Calculated properties

Compound & Symmetry & System & Functional & Remark & Result \\
\hline
Ba3TiS5 & I4/mcm, #140 & - & r²SCAN+rVV10 & - & mean Ba Bader volume 26.3 Å^3; mean Ti Bader volume 9.8 Å^3; mean S Bader volume 31.4 Å^3 \\
CaAg6O8 & Fm-3m, #225 & - & r²SCAN & - & L* (CIELAB colour) 54; a* 7; b* -14; colour coordinate C* (CIELAB) 16 \\
BaSr2Zn2Ge2 & R-3m, #166 & - & r²SCAN+rVV10 & - & exfoliation energy per unit area 53.0 meV/Å^2; exfoliation energy E_exf 124 meV atom⁻¹; Fermi-level DOS of the isolated layer 0.27 per eV per atom; monolayer band overlap 0.07 eV; work function of the layer 3.07 eV \\
ordered SrZr0.5Ti0.5O3 & C2/m, #12 & neutral O vacancy defect (4-fold site), 30-atom supercell & r²SCAN & - & total spin magnetic moment of the cell 1.96 μB; highest spin moment of any atom 0.263 μB \\
MgVO2 & R-3m, #166 & - & r²SCAN+U & - & density 4.61 g/cm³; energy relative to the most stable decomposition products -1 meV atom⁻¹ \\
MgInGaSe4 & I-4 & electrons & HSE06 with spin–orbit coupling & - & Seebeck coefficient (1e+18 cm⁻³ doping, 600 K) -384 uV/K; Seebeck coefficient (1e+19 cm⁻³ doping, 600 K) -196 uV/K; Seebeck coefficient (1e+20 cm⁻³ doping, 600 K) -64 uV/K \\
CsTi3F9 & C2/m, #12 & - & HSE06 & - & computed E_gap 0.00 eV \\
BaAlGeH & P3m1, #156 & 300 K & r²SCAN & - & lattice thermal conductivity (k_L) 8.4 W m⁻¹ K⁻¹; isotope-pure lattice thermal conductivity (LTC) 9.0 W m⁻¹ K⁻¹; κ_L at 100 nm grain size 5.4 W m⁻¹ K⁻¹; phonon thermal diffusivity 5.8 mm²/s; C_V 1.45 MJ/(m³ K); heat-capacity-weighted anharmonic linewidth-to-frequency ratio in percent 0.70 \\
BaAu2SnS4 & I222 & - & r²SCAN+rVV10 & - & shear modulus of elasticity 12 GPa; E-modulus 32 GPa \\
Pr2O2Te & I4/mmm & - & r²SCAN & - & average Bader charge of Pr 2.08 e; average Bader charge of O -1.40 e; average Bader charge of Te -1.36 e \\
AgTlTe & Pnma, #62 & under biaxial strain of -0.8% in the (001) plane & PBEsol & - & lowest zone-centre optic mode frequency (negative when imaginary) 25.48 cm-1 \\
MgFe4(PO4)4 & P1, #1 & - & r²SCAN+U & - & largest magnetic moment from the spin density integrated over an atomic sphere 3.85 μB \\
tetragonal calcium tungstate & - & F atom occupying an O lattice site & r²SCAN with HSE06 band edges & further charges may be stable & (+/0) level relative to the valence band maximum 4.14 eV; (+/0) level's depth below the conduction band minimum 1.55 eV \\
BaSrAg2As2 & P-3m1 & electrons & r²SCAN with spin–orbit coupling & The undoped crystal's own electrons and holes change the coefficient by 10 μV/K or more up to 10¹⁹ per cm³ at 600 K and up to 10¹⁹ at 900 K, and the second set's often at heavier doping and lower temperature too. Those values, of which some even have their sign reversed, hang on the gap, and on giving electrons and holes the same relaxation time. r2SCAN usually makes a gap too narrow. HSE06 gives these bands a gap of 0.52 eV & (S²σ/τ)_max at room temperature 20 ×10¹⁰ W/(m K² s); (S²σ/τ)_max at T = 600 K 45 ×10¹⁰ W/(m K² s); (S²σ/τ)_max at T = 900 K 72 ×10¹⁰ W/(m K² s) \\
ordered CuTe0.5Se0.5S & Cmc21, #36 & - & HSE06 & - & computed E_gap 0.91 eV \\
F-43m titanium nickel tin (110)/P-4m2 AlGaAs2(100) [zincblende (110)] stack & - & - & r²SCAN+rVV10 with HSE06 band edges & - & valence-band edge of TiNiSn above that of AlGaAs2 0.843 eV; conduction-band edge of TiNiSn above that of AlGaAs2 -0.312 eV \\
olivine Er2ZnS4 & - & - & r²SCAN & - & α_e 1.69; electron polaron binding energy 62 meV; electron effective mass including polaronic renormalisation 0.83 m₀; dimensionless Fröhlich hole–phonon coupling constant 1.72; h⁺ polaron binding energy 63 meV; h⁺ polaron eff. mass 0.92 m₀ \\
CaBe2As2 & P-3m1, #164 & - & r²SCAN & - & magnitude of e²qQ/h at the Be site 0.060 MHz; highest NQR transition frequency for Be 0.030 MHz; electric field gradient V_zz at As -0.58 ×10²¹ V/m²; electric field gradient asymmetry η at the arsenic nucleus 0.00; magnitude of e²qQ/h at the As site 4.36 MHz; highest NQR transition frequency for As 2.18 MHz \\
BaAlGaO4 & P1, #1 & - & vdW-DF3-opt2 & doubtful & m_h* (harmonic average over directions) 4.697 m₀ \\
TiCoAl2 & P4/mmm, #123 & - & r²SCAN & - & L* (CIELAB colour) 74; a* 1; b* 3; colour coordinate C* (CIELAB) 3 \\
M-LiTa3O8 & - & Li self-interstitial & r²SCAN with HSE06 band edges & further charges may be stable & emission bandwidth at room temperature for hole capture by a center of charge 0 0.58 eV \\
Co0.89P0.06B0.05 metallic glass & - & - & r²SCAN & a learned potential made the glass; some cells are partly ordered & specific heat capacity in the harmonic approximation at 500 K 0.438 J/(g K); specific heat capacity in the harmonic approximation at 600 K 0.443 J/(g K) \\
Ca4TbO(BO3)3 & Cm & - & r²SCAN & without LO-TO splitting & highest-frequency Γ mode without LO–TO splitting 1355 cm-1 \\
V2MoO4 & Cc, #9 & - & r²SCAN+U & - & maximum altermagnetic spin splitting 0.29 eV; average altermagnetic (AM) splitting of opposite-spin bands 0.042 eV; altermagnetic (AM) stabilisation energy ΔE = min(E_non-AM) − min(E_AM) 2.9 meV per magnetic atom \\
ordered Ba0.5Sr0.5ZnOSe & P3m1, #156 & - & r²SCAN & - & Ba 5p orbital occupancy per atom 5.8; centre of gravity of the occupied Ba 5p states with respect to the top of the valence band -11.00 eV; Zn 3d orbital occupancy per atom 10; centre of gravity of the occupied Zn 3d states with respect to the top of the valence band -5.68 eV; O 2p orbital occupancy per atom 5.4; centre of gravity of the occupied O 2p states with respect to the top of the valence band -1.50 eV \\
body-centered tetragonal gallium & - & - & r²SCAN+D3(BJ) & - & density of states N(E) averaged over approximately E_F ± 0.4 eV 0.366 states/eV per atom \\
ordered Rb0.75Li0.25Br & Pmmn, #59 & - & r²SCAN+rVV10 & - & density 3.43 g/cm³; energy relative to the most stable decomposition products 14 meV atom⁻¹; E_coh per atom 3.17 eV/atom \\
MgAuZn2 & Pmmn, #59 & - & r²SCAN & - & mean Mg Bader volume 5.6 Å^3; mean Au Bader volume 25.6 Å^3; mean Zn Bader volume 15.9 Å^3 \\
MoPt2Si3 on SiGe(001) & - & - & r²SCAN & - & interfacial energy γ 0.51 J m-2 \\
YPdCd4 & F-43m & - & r²SCAN & - & density of states N(E) averaged over approximately E_F ± 0.2 eV 0.621 states/eV per atom; directionally averaged bare plasma frequency 3.587 eV; directionally averaged resistivity–mean free path product 15.80 10⁻¹⁶ Ω m² \\
SrMg5Ge3 & Cmcm, #63 & - & r²SCAN & - & DOS(E_F) 0.031 per eV per atom \\
CaBi2Te4 & R-3m, #166 & - & r²SCAN+rVV10 & - & mean atomic volume 34.4 Å^3/atom \\